DFT results

According to r2SCAN, orthorhombic Ba₄AlSbO₈ (space group Cmmm, #65) (at 600 K) has a cubic anharmonic force as a percentage of the harmonic force at classical thermal displacements of 22, a percentage contribution of four-phonon processes to the scattering of heat-carrying phonons of 13 and a percentage of κ_lat carried by phonon coherences of 20.
At the r²SCAN+U level, rhombohedral GaCr(BO₃)₂ (space group R-3, #148) (at 600 K) shows a cubic anharmonic force as a percentage of the harmonic force at classical thermal displacements of 17, a percentage contribution of four-phonon processes to the scattering of heat-carrying phonons of 6 and a percentage of κ_lat carried by phonon coherences of 5.
According to r2SCAN, monoclinic yttrium carbide (Y₄C₇) (space group P2₁/c, #14) (at 600 K) has a cubic anharmonic force as a percentage of the harmonic force at classical thermal displacements of 22, a percentage contribution of four-phonon processes to the scattering of heat-carrying phonons of 12 and a percentage of κ_lat carried by phonon coherences of 18.
According to r2SCAN, Cu2GeS3 (space group Imm2) (at 300 K) has a cubic anharmonic force as a percentage of the harmonic force at classical thermal displacements of 22, a percentage contribution of four-phonon processes to the scattering of heat-carrying phonons of 12 and a percentage of κ_lat carried by phonon coherences of 2.
At the r2SCAN level, monoclinic neodymium magnesium titanium oxide (Nd₂MgTiO₆) (space group P2₁/c, #14) (at 600 K) shows a cubic anharmonic force as a percentage of the harmonic force at classical thermal displacements of 19, a percentage contribution of four-phonon processes to the scattering of heat-carrying phonons of 9 and a percentage of κ_lat carried by phonon coherences of 24.
According to r²SCAN+rVV10, tetragonal potassium praseodymium telluride (KPrTe₄) (space group P4/nbm, #125) (at 300 K) has a cubic anharmonic force as a percentage of the harmonic force at classical thermal displacements of 22, a percentage contribution of four-phonon processes to the scattering of heat-carrying phonons of 6 and a percentage of κ_lat carried by phonon coherences of 8.
According to r²SCAN+U, monoclinic strontium cobalt oxide (Sr₆Co₅O₁₅) (space group C2, #5) (at 300 K) has a cubic anharmonic force as a percentage of the harmonic force at classical thermal displacements of 15, a percentage contribution of four-phonon processes to the scattering of heat-carrying phonons of 15 and a percentage of κ_lat carried by phonon coherences of 26.
According to r²SCAN+rVV10, monoclinic Rb₂MoO₂S₂ (space group C2/c, #15) (at 300 K) has a cubic anharmonic force as a percentage of the harmonic force at classical thermal displacements of 17.
At the r2SCAN level, MgZnO2 (space group P3m1) (at 600 K) shows a cubic anharmonic force as a percentage of the harmonic force at classical thermal displacements of 27, a percentage contribution of four-phonon processes to the scattering of heat-carrying phonons of 19 and a percentage of κ_lat carried by phonon coherences of 10.
At the r2SCAN level, monoclinic rubidium lanthanum tungsten oxide (RbLaW₂O₈) (space group C2/m, #12) (at 300 K) shows a cubic anharmonic force as a percentage of the harmonic force at classical thermal displacements of 14, a percentage contribution of four-phonon processes to the scattering of heat-carrying phonons of 8 and a percentage of κ_lat carried by phonon coherences of 12.
According to r2SCAN, orthorhombic perovskite CaIrO₃ (at 300 K) has a cubic anharmonic force as a percentage of the harmonic force at classical thermal displacements of 17, a percentage contribution of four-phonon processes to the scattering of heat-carrying phonons of 10 and a percentage of κ_lat carried by phonon coherences of 4.
At the r2SCAN level, zinc-blende GaAs (space group F-43m) (at 300 K) shows a cubic anharmonic force as a percentage of the harmonic force at classical thermal displacements of 17, a percentage contribution of four-phonon processes to the scattering of heat-carrying phonons of 10 and a percentage of κ_lat carried by phonon coherences of 0.00.
At the r2SCAN level, cubic calcium fluoride (CaF₂) (space group Fm-3m, #225) (at 600 K) shows a cubic anharmonic force as a percentage of the harmonic force at classical thermal displacements of 28, a percentage contribution of four-phonon processes to the scattering of heat-carrying phonons of 21 and a percentage of κ_lat carried by phonon coherences of 11.
According to r2SCAN, alpha-BaZrF₆ (at 300 K) has a cubic anharmonic force as a percentage of the harmonic force at classical thermal displacements of 17, a percentage contribution of four-phonon processes to the scattering of heat-carrying phonons of 15 and a percentage of κ_lat carried by phonon coherences of 39.
At the r²SCAN+U level, monoclinic silver manganese oxide (AgMnO₂) (space group C2/m, #12) (at 300 K) shows a cubic anharmonic force as a percentage of the harmonic force at classical thermal displacements of 17, a percentage contribution of four-phonon processes to the scattering of heat-carrying phonons of 15 and a percentage of κ_lat carried by phonon coherences of 1.
According to r²SCAN+rVV10, BaSrMgAs2 (space group Cmc21) (at 600 K) has a cubic anharmonic force as a percentage of the harmonic force at classical thermal displacements of 25, a percentage contribution of four-phonon processes to the scattering of heat-carrying phonons of 8 and a percentage of κ_lat carried by phonon coherences of 10.